Computed values

r2SCAN+rVV10 gives Y5RuSb2 [Pnma] a closest Y–Ru contact distance of 2.75 angstrom and a closest Y–Sb contact distance of 3.12 angstrom.
r2SCAN+rVV10 predicts that Cs6Au2H3Cl [C2/m] has a shortest Au–Au bond length of 2.93 angstrom, a closest Cs–H contact distance of 2.96 angstrom and a closest Cs–Cl contact distance of 3.41 angstrom.
r2SCAN+rVV10 gives triclinic C12H9BrCl2N2O4 [P-1] a closest C–Br contact distance of 1.86 angstrom.
r2SCAN+rVV10 predicts that orthorhombic Rb2AuBr [Cmcm] has a shortest Au–Au bond length of 2.96 angstrom and a closest Rb–Br contact distance of 3.32 angstrom.